compound; space group; system; method; result
rhombohedral BaAlF₆; R3̄m, no. 166; -; DFT-r2SCAN; "resistivity × MFP, worst axis 197 ×10⁻¹⁶ Ω m²; current spin polarization -100 %"
tetragonal LaNiRhGaSb; P4/nmm, no. 129; -; DFT-r2SCAN; "elastic constant C11 192 GPa; elastic constant C12 64.4 GPa; elastic constant C13 97.3 GPa; elastic constant C33 164 GPa; elastic constant C44 61.4 GPa; elastic constant C66 44.9 GPa"
orthorhombic Rb₂NaCoF₆(110) surface; Immm, no. 71; terminated by F over 2 Rb, from the bulk band edges; r2SCAN+U; valence band maximum below the vacuum level 6.51 eV
juangodoyite Na₂Cu(CO₃)₂; -; -; r2SCAN+U; "shear elastic modulus 21 GPa; E-modulus 56 GPa"